Sc2Cr4Ge5 (space group Ibam) was studied in DFT (PBE), where its cell volume equals 649.0 Å³ and its number of formula units Z equals 4.

Within r2SCAN meta-GGA, Cs₃Ta₃O₆(BO₃)₂ (space group P31m) is found to have a unit cell volume (20 atoms) of 279.6 Å³.

WMoO₆ (space group P4mm) was studied in DFT (PBE), where its volume of the conventional unit cell equals 115.5 Å³ and its number of formula units Z equals 1.

Within DFT (PBE), beta-K₂CO₃ (space group C2/c) is found to have a unit cell volume (Z = 4) of 392.5 Å³.

HfNi₄Si₂ (space group P4₂/mnm) was studied in r2SCAN meta-GGA, where its unit-cell volume (14 atoms) equals 172.6 Å³ and its volume per atom equals 12.33 Å³.

Within r2SCAN meta-GGA, NbMoO₂ (space group P2₁/c) is found to have a cell volume V of 1013 Å³ and a number of atoms in the cell of 80.

Within r2SCAN meta-GGA, MgVN₂ (space group P2/c) is found to have a unit cell volume (8 atoms) of 75.12 Å³.

Within r2SCAN meta-GGA, GaSiIO₆ (space group P312) is found to have a volume of the unit cell of 90.09 Å³ and a number of atoms in the cell of 9.

CaScB3O7 (space group Cmm2) was studied in r2SCAN meta-GGA, where its unit cell volume equals 421.0 Å³ and its number of atoms in the cell equals 48.

CsO3Br (space group R3m) was studied in DFT (PBEsol), where its volume of the unit cell (hexagonal axes) equals 294.2 Å³, its number of formula units Z equals 3 and its volume per atom equals 19.62 Å³.

Within r2SCAN meta-GGA, Ba₄Sr₂Hf₄Nb₄O₁₉ (space group I4/mmm) is found to have a unit cell volume (Z = 2) of 947.8 Å³.

Within r²SCAN+D3(BJ), C₈H₁₈N₄O₆ (space group P2₁/c) is found to have a unit-cell volume (Z = 2) of 581.5 Å³.